DFT results

Task: estimate the r2SCAN meta-GGA result for ZnPt2O3 (space group I-4m2).
Answer: orientationally averaged coefficient of linear thermal expansion α_L at 300 K from fully quasiharmonic r²SCAN calculations 3.8 10⁻⁶/K, proportion of the positive part of the thermal expansion coefficient α at 300 K cancelled by phonons with Grüneisen parameter γ < 0, from the r2SCAN functional 19 % and ratio of lattice thermal conductivity to coefficient of linear thermal expansion at 300 K (r2SCAN) 9.56 MW/m

Q: What does r2SCAN meta-GGA give for Ti6Ge5 (space group Ibam, No. 72)?
A: The orientationally averaged coefficient of linear thermal expansion α_L at 300 K from fully quasiharmonic r²SCAN calculations is 10.8 10⁻⁶/K, the proportion of the positive part of the thermal expansion coefficient α at 300 K cancelled by phonons with Grüneisen parameter γ < 0, from the r2SCAN functional is 0.00 %, the r²SCAN coefficient of thermal expansion along the direction of lowest expansion at 300 K is 5.8 10⁻⁶/K and the maximum coefficient of linear thermal expansion in any direction at 300 K (r2SCAN) is 15.8 10⁻⁶/K.